Q: What does r²SCAN give for ScIn2 (I41/amd)?
A: The permittivity at 633 nm (ε1) is -7.0 and the permittivity at 633 nm (ε2) is 26.

Q: What does r²SCAN give for Sr4Pd3Ag (Pmm2, No. 25)?
A: The electrons per atom (filled shells, Pd 4d) is 9.7, the band centre from the Fermi level (filled shells, Pd 4d) is -2.56 eV, the electrons per atom (filled shells, Ag 4d) is 9.9 and the band centre from the Fermi level (filled shells, Ag 4d) is -5.24 eV.

Q: What does Boltzmann equation in PET-MAD, on a structure that the potential relaxed and DFT didn't give for ZnSi2Se (R3m, No. 160) (temperature: 300, grain: 20)?
A: The mean lattice thermal conductivity in grains of 20 nm at 300 K by the Boltzmann equation in a learned potential is 6.19 W/(m K).

Task: estimate the r²SCAN result for WCrIr2 (I4/mmm).
Answer: resistivity times mean free path along worst axis 12.9 ×10⁻¹⁶ Ω m²

Task: estimate the r²SCAN result for NaYbSiO4 (Pnma, No. 62).
Answer: volume 13 Å³/atom

Task: estimate the r²SCAN result for Sc6ZrS8 (Fm-3m, No. 225).
Answer: energy of formation -2.1 eV/atom

Task: estimate the r²SCAN result for Y2FeC2 (Pnma).
Answer: reflectance at 58.4 nm by TDDFT 1.92 %, reflectance at 30.4 nm by TDDFT 3.11 %, depth of absorption at 58.4 nm by TDDFT 20.6 nm and depth of absorption at 30.4 nm by TDDFT 15.3 nm

Q: What does r²SCAN+rVV10 give for C10H18O3 (P-1, No. 2)?
A: The electrons per atom (filled shells, C 2p) is 2.9, the band centre from the valence band top (filled shells, C 2p) is -3.52 eV, the electrons per atom (filled shells, H 1s) is 0.7, the band centre from the valence band top (filled shells, H 1s) is -4.48 eV, the electrons per atom (filled shells, O 2p) is 4.7 and the band centre from the valence band top (filled shells, O 2p) is -3.30 eV.

Q: What does r²SCAN give for La3Ni4Ge2 (C2/m)?
A: The interband ε2 (0.5 eV) is 76, the interband ε2 (0.75 eV) is 46, the interband ε2 (1 eV) is 35, the interband ε2 (1.25 eV) is 34, the interband ε2 (1.5 eV) is 26 and the interband ε2 (2 eV) is 16.

Q: What does r²SCAN with HSE06 band edges give for the point defect V_Y in Y6WO12 (R-3, No. 148) (Δμ at the growth limit of lowest defect ΔHf)?
A: The formation energy with Fermi level at valence band top (charge +3) is 2.09 eV, the formation energy with Fermi level at valence band top (charge +1) is 3.77 eV, the formation energy with Fermi level at valence band top (charge 0) is 5.48 eV, the formation energy with Fermi level at valence band top (charge -1) is 7.09 eV, the formation energy with Fermi level at valence band top (charge -2) is 8.52 eV and the formation energy with Fermi level at valence band top (charge -3) is 10.41 eV.

Task: estimate the r²SCAN + SOC result for BaSrSi (Pnma, No. 62).
Answer: valence spin splitting 0.00 meV, valence spin splitting coefficient α 0.00 eV Å, conduction spin splitting 0.00 meV and conduction spin splitting coefficient α 0.00 eV Å

Task: estimate the r²SCAN result for the (112) surface of La2Pd4GaGe3 (P-4m2) (remark: on (112), with the saddle 0.51 eV below the gas).
Answer: barrier to splitting gaseous H2S in r2SCAN 0.00 eV